Calculated properties

At the DFT (r2SCAN) level, HfRhPdAl (F-43m) shows a reflectance (450 nm) of 35 %, a reflectance (550 nm) of 34 %, a reflectance (633 nm) of 37 % and a reflectance (650 nm) of 39 %. According to hybrid DFT (HSE06), Sr2IrO3 (Immm) has a density of states within about 0.2 eV of the Fermi level of 0.215 states/eV per atom. According to r²SCAN with HSE06 band edges, a N_S center in Mg2ZnSeS2 (Cmc2_1) (in the growth regime where the defect forms most readily) has a formation energy with Fermi level in mid gap of 1.57 eV. According to derived from the RPA on formation and cohesion (on r²SCAN's orbitals), Ti2NiB3 (Pmmm) has a heat of formation per weight by the RPA of 2.687 kJ/g. According to DFT (r2SCAN), RbMg4Mn6O15 (Im-3m) has a formation energy of -2.40 eV/atom. According to DFT (PBEsol), rh-indium oxide (+1.5% biaxial strain parallel to (11-20)) (remark: doubtful) has a static dielectric constant of 13.7. At the hybrid DFT (HSE06) level, the (11-1) surface of NiSb2F8 (C2/c) (ending in half a plane of F over Sb, from the bulk band edges) shows a surface ionization energy of 9.29 eV. According to rVV10, a neutral Se-on-Al antisite in InAlSe3 (Cmc21) (30-atom cell) has a calculated gap between filled and empty levels of 0.116 eV. According to r²SCAN+rVV10, I4_1/amd Sn(110) on a Fm-3m TaC(100) substrate has a work of separation of 1.11 J/m², a shortest distance across of 2.39 Å and a contact potential of 0.870 eV. According to r²SCAN with HSE06 band edges, interstitial As in cubic BAs (F-43m) (in the growth that favours it most) has a formation energy with Fermi level at valence band top (charge +1) of 7.96 eV, a formation energy with Fermi level at valence band top (charge 0) of 8.28 eV and a formation energy with Fermi level at valence band top (charge -1) of 9.24 eV. According to v2-sregTM, BeZn4Te5 (I-4) has a calculated band gap of 2.17 eV. According to r²SCAN+rVV10, I-42d MgGeAs2(110) on a Fm-3m SrS(100) substrate, coincidence cell 2 has a work of separation of 0.550 J/m², a shortest distance across of 2.41 Å and an interface dipole of 1.50 eV.